r2SCAN+U predicts that ScNiAgF6 in P-31c has an effective mass of holes in the a–b plane of 16 mₑ and a c-axis hole effective mass of 8.5 mₑ.

r2SCAN+rVV10 gives ScAl3C3(0001) on WSe2(0001) an ideal work of separation (W_sep) of 1.01 J m-2 and a shortest distance across the interface of 2.90 Å.

r2SCAN+rVV10 predicts that gallium arsenide (GaAs) in P42/mnm (at 600 K) has a third- to second-order force ratio F_3/F_2 in percent at classical thermal displacements of 25, a four-phonon percentage of the total scattering rate of heat-carrying phonons of 19 and a 100 × κ_C/(κ_P + κ_C) of 1.

DFT (r2SCAN) predicts that Al17O21N3 in P1 has a modulus of elasticity in shear of 133 GPa, a Young's modulus of elasticity of 332 GPa, a Poisson ratio of 0.25, a crystal density of 3.70 g/cm³, a bulk modulus (K) of 222 GPa and a universal elastic anisotropy (A_U) of 0.77.

DFT (r2SCAN) predicts that CuHoPbSe3 in Pnma (remark: without LO-TO splitting) has a highest-frequency Γ mode without LO–TO splitting of 202 cm^-1.

DFT (r2SCAN) gives AgVWO6 in Cc an enthalpy of formation of -2.00 eV atom⁻¹.

DFT (r2SCAN) gives Pd7MgSb2 in I4/mmm a number of 4d electrons per palladium atom in filled states of 9.4, an occupied Pd 4d band centre relative to E_F of -2.93 eV, a number of 5s electrons per antimony atom in filled states of 1.6, an occupied Sb 5s band centre relative to E_F of -10.16 eV, a number of 5p electrons per antimony atom in filled states of 3.2 and an occupied Sb 5p band centre relative to E_F of -4.17 eV.

the RPA on formation and cohesion (on r2SCAN's orbitals) predicts that LiAsSe2 in Cc has a cohesive energy in the random-phase approximation of 2.90 eV atom⁻¹ and an E_f (RPA) of -0.65 eV atom⁻¹.

r2SCAN+rVV10 gives SnGe7Te8 in R3m an rms vibrational amplitude of tin along a single axis at T = 0 K of 0.043 Å, an rms vibrational amplitude of germanium along a single axis at T = 0 K of 0.050 Å and an rms vibrational amplitude of tellurium along a single axis at T = 0 K of 0.041 Å.

DFT (r2SCAN) predicts that Rh2Zn2B in P4/mbm has a ħω_p of 4.90 eV, a Fermi-surface rms average of v_F of 7.11 ×10⁵ m/s, an interconnect figure of merit ρλ of 15.7 ×10⁻¹⁶ Ω m², a min. plasma freq. of 2.95 eV, a Drude plasma energy (maximum over directions) of 7.40 eV and a resistivity–mean free path product along the best axis of 6.78 ×10⁻¹⁶ Ω m².

DFT (r2SCAN) predicts that CuAgSb in I4/mmm has an interband contribution to ε_2 at 3 eV of 13 and an interband contribution to ε_2 at 5 eV of 6.0.

DFT (r2SCAN) predicts that PdK2Te3O12 in R-3m has a number of 5p electrons per tellurium atom in filled states of 1.3, an occupied Te 5p band center relative to the valence band maximum of -6.21 eV, a number of 2p electrons per oxygen atom in filled states of 5.0 and an occupied O 2p band center relative to the valence band maximum of -2.94 eV.

DFT (r2SCAN) gives SnNi3Zn2O8 in C2/m a largest atom-resolved magnetic moment of 1.59 μB, a saturation magnetic polarisation J_s of 0.32 T, an unsigned degree of spin polarisation at E_F of 100 % and an energy of the lowest non-ferromagnetic order relative to the ferromagnetic state of 12 meV per magnetic atom.

DFT (r2SCAN) predicts that BaAu2S4O16 in C2/m (at 300 K) has a frequency at 50% cumulative lattice thermal conductivity of 41 cm^-1.

r2SCAN+rVV10 with HSE06 band edges gives the BaSrTi2O6(100) [perovskite (110)]/Sc2Te3(001) interface a VBM of the film relative to the substrate of -2.69 eV and a CBM of the film relative to the substrate of 0.29 eV.

DFT (r2SCAN) gives the XPS Y 3d signal of filled skutterudite Ru4YP12 (reference: yttrium, in space group 194) a core-level binding energy referenced to the Fermi level of 157.24 eV, a XPS binding energy shift of 1.44 eV, a core-level binding energy shift due to initial-state effects of 0.99 eV and a screening correction to the initial-state core-level shift of 0.45 eV.